DFT results

Crystal, Symmetry, Theory, Result
La5Pt3Cu2Al15 intermetallic, I4mm, DFT (r2SCAN), Drude plasma frequency 3.65 eV; RMS Fermi velocity 4.91 ×10⁵ m/s; product of resistivity and mean free path 19.2 ×10⁻¹⁶ Ω m²; lowest Drude plasma frequency 2.46 eV; ħω_p (max) 4.11 eV; best-axis ρλ 15.5 ×10⁻¹⁶ Ω m²
Sr6TeS4, Cmcm, r2SCAN+rVV10, volume per atom 30.2 A^3/atom